crystal  symmetry  functional  result
Sr2GeAsN  P21/m  r2SCAN  conventional cell volume (Z = 2) 236.0 Å³
Al$_2$YLuO$_6$  Fm$\bar{3}$m  rev-vdW-DF2  conventional cell volume (40 atoms) 399.2 Å³